Computed values

ScGe in P21/m by mBEEF → density of states within about 0.4 eV of the Fermi level 0.484 states/eV per atom
Sr₅Ga₂Bi in Fmmm, No. 69, substitutional Zn on the Ga site (Zn_Ga), sublattice concentration 1/8 by GGA-PBEsol (remark: doubtful: the average over energy may be far from the value at the Fermi level itself, and can even change the other way) → density of states within about 0.4 eV of the Fermi level 0.837 states/eV per atom
Mo₃ReS₆Te₂ in Pmm2, No. 25 by r²SCAN → density of states within about 0.4 eV of the Fermi level 0.245 states/eV per atom
HfTa₇C₈ in P2/m, No. 10 by HSEsol → density of states within about 0.4 eV of the Fermi level 0.253 states/eV per atom
Ti₈CN₄ in P-4m2, No. 115, substitutional Hf on the Ti site (Hf_Ti) (site 4 of 4), sublattice concentration 1/16 by r²SCAN → density of states within about 0.4 eV of the Fermi level 0.498 states/eV per atom
Si7C6Ge in R3m by DFT-LDA → density of states within about 0.4 eV of the Fermi level 0.140 states/eV per atom
Bi₂SbSe₄ in Imma, No. 74 by HSE → density of states within about 0.4 eV of the Fermi level 0.295 states/eV per atom
Ta₂Nb₃VC₃ in P3m1, No. 156, neutral missing vanadium atom (Va_V), 36 atoms/cell by r²SCAN → density of states within about 0.4 eV of the Fermi level 0.431 states/eV per atom